| compound | space group | case | lab value | method | remark | result |
|---|---|---|---|---|---|---|
| Ag4Ba3Se6Sr | #8 | (100) in-plane biaxial strain of -0.5% | - | r²SCAN+D4 | - | calculated smallest direct gap 1.526 eV |
| platinum(111)/BaO-terminated barium zirconate (001) | - | - | - | r²SCAN+rVV10 | - | spacing 2.52 Å |
| MnNi2Pt6 | #12 | - | - | r²SCAN | - | states at the Fermi level per eV per atom of its element (Mn 3d) 0.28; states at the Fermi level per eV per atom of its element (Ni 3d) 0.84; states at the Fermi level per eV per atom of its element (Pt 5d) 0.57 |
| BaPdS2 | Cmcm | - | - | r²SCAN+rVV10 | - | mean Bader basin volume (Ba) 26.7 Å³; mean Bader basin volume (Pd) 20.7 Å³; mean Bader basin volume (S) 26.9 Å³ |
| Ge2LaNiSn | #107 | with the lattice vectors of LaPtGe2Sn | - | GGA-PBEsol | - | density of states within about 0.2 eV of the Fermi level 0.298 states/eV per atom |
| CuHf5Ru4 | #123 | - | - | r²SCAN | - | unscreened plasma energy of free electrons 3.81 eV; least unscreened plasma energy over polarisations 2.91 eV; lowest plasmon 12.99 eV; sunlight absorbed by an opaque piece 47 %; daylight through a 10 nm film 23 %; width of hyperbolic range 0.00 eV |
| CuGa3La3 | #12 | - | - | r²SCAN | - | electrons per atom (filled shells, La 5d) 2.1; band centre from the Fermi level (filled shells, La 5d) -1.71 eV; electrons per atom (filled shells, La 4f) 0.1; band centre from the Fermi level (filled shells, La 4f) -1.10 eV; electrons per atom (filled shells, Cu 3d) 9.7; band centre from the Fermi level (filled shells, Cu 3d) -2.95 eV |
| AlCd2In3O8 | #166 | point defect Sn_{In}, sublattice concentration 1/6 | - | vdW-DF2 | doubtful: it includes the strain energy of another functional's geometry | substitution energy 0.34 eV |
| dilithium tetrafluoroberyllate (Li2BeF4) | #148 | - | - | r²SCAN | - | electron density of states mass 0.76 m_e; effective density of conduction states at 300 K 1.7e+19 per cm³; distance to the next conduction band 1.96 eV; hole mass 15 m_e; hole density of states mass 21 m_e; effective density of valence states at 300 K 2.5e+21 per cm³ |
| GeV7 | #200 | point defect As_{Ge}, sublattice concentration 1/4 | - | r²SCAN | - | density of states within about 0.4 eV of the Fermi level 0.948 states/eV per atom |
| GePSc4Te2 | #10 | - | - | r²SCAN | - | absorption of a small sphere in water (400 to 700 nm) 13 μm²/μm³; absorption of a small sphere in water (700 to 1350 nm) 4.9 μm²/μm³ |
| Al3As3InSb | #6 | - | - | PET-MAD-S 1.6 (machine-learned potential) | without LO-TO splitting | highest zone-center phonon frequency 351 cm-1 |
| N2Na3Os | #14 | - | - | r²SCAN | - | formation energy -0.16 eV/atom |
| zirconium(III) nitride (ZrN) | #194 | - | ZrN (NaCl type, Fm-3m): density 7.349 g/cm³ (X-ray density), cohesive energy 7.48 eV per atom | r²SCAN | - | density 7.12 g/cm³; energy above competing phases 141 meV/atom; cohesive energy 7.05 eV/atom; states at Fermi level 0.20 per eV per atom |
| GeTe2 | C2/c | - | - | r²SCAN+rVV10 | elastically unstable | elastic constant (C11) 30.8 GPa; elastic constant (C12) 7.3 GPa; elastic constant (C13) 19.8 GPa; elastic constant (C22) 18.1 GPa; elastic constant (C23) 3.6 GPa; elastic constant (C33) 25.6 GPa |
| CaMgGe | Pnma | electrons | - | HSE06+SOC | - | highest power factor over relaxation time (300 K) 12 ×10¹⁰ W/(m K² s); highest power factor over relaxation time (900 K) 72 ×10¹⁰ W/(m K² s) |